* MgZr2TiBi2 (Immm): MACE-MPA-0 (machine-learned potential) (remark: doubtful: it relaxed to a cell whose proportions differ from the given one's by over 8%) conventional cell volume 272.6 Å³, number of formula units Z 2
* Cd2TiSnO6 (R3): LDA conventional cell volume (hexagonal axes, Z = 3) 361.8 Å³
* Al2TaNbO8 (P2): MACE-MPA-0 (machine-learned potential) conventional cell volume 124.9 Å³, number of atoms in the cell 12
* Ti2VRh9 (P-3m1): HSE12s conventional cell volume (Z = 1) 161.2 Å³
* Co5Ge (C2/m): r2SCAN conventional cell volume 267.1 Å³, number of formula units Z 4
* marcasite-type nickel diantimonide: PBEsol conventional cell volume 123.8 Å³, number of formula units Z 2
* RbNiO6I (P312): HSE06 conventional cell volume 136.8 Å³, number of atoms in the cell 9, volume per atom 15.20 Å³
* La2Ni3Pd4 (Fmmm): HSE12s conventional cell volume (36 atoms) 613.1 Å³